DFT results

Crystal  Space group  Case  Functional  Result
triclinic AgV₄O₁₀  P1, No. 1  -  r2SCAN+U shifted to the HSE06 gap  real part of the refractive index at 589 nm with the electric field 3° off the b axis 2.13; refractive index (589 nm, nearly ⊥ ab plane) 2.57; RI (589 nm, ⊥ bc plane) 3.91
Y3HfZr2N6  C2/m  -  r²SCAN  volume-normalised absorption cross-section of a small spherical particle in water over 400–700 nm 42 μm²/μm³; volume-normalised absorption cross-section of a small spherical particle in water over 700–1350 nm 4.2 μm²/μm³
SrAuGe  P63/mmc  -  r²SCAN  ε″ (interband, 3 eV) 3.2; ε″ (interband, 5 eV) 5.8
monoclinic BaPt₂InSn  P2₁/m, No. 11  -  r²SCAN  L* (CIELAB colour) 82; a* value -5; colour coordinate b* 17; chroma C* 18
orthorhombic K₂TiO₃  Cmcm, No. 63  Ga on the Ti site (Ga(Ti)), in the growth that favours it most  r2SCAN with HSE06 band edges  formation energy in the +1 charge state with the Fermi level at the valence band maximum 0.86 eV; formation energy in the 0 charge state with the Fermi level at the valence band maximum 1.10 eV; formation energy in the -1 charge state with the Fermi level at the valence band maximum 3.08 eV
ScInO3  R-3  at 300 K  r²SCAN  lattice thermal conductivity (κl) along [100] 12 W/(m·K); lattice thermal conductivity κl in the b direction 12 W/(m·K); κ_lat (c axis) 11 W/(m·K)
La3ScAl5Ga6  F222  -  PBEsol  ρ_calc 5.508 g/cm3; ⟨dNN⟩ 2.700 angstrom; unit-cell parameter a 6.030 angstrom; lattice parameter b 11.14 angstrom; unit cell dimension c 18.22 angstrom; mean bond length between the Al site and its 8 nearest neighbours 2.827 angstrom
triclinic C₆H₁₂Ga₄O₁₈P₆  P-1, No. 2  -  r2SCAN+rVV10  avg. Bader vol. (Ga) 8.2 Å^3; avg. Bader vol. (H) 6.2 Å^3; avg. Bader vol. (C) 10.4 Å^3; avg. Bader vol. (P) 3.4 Å^3; avg. Bader vol. (O) 16.4 Å^3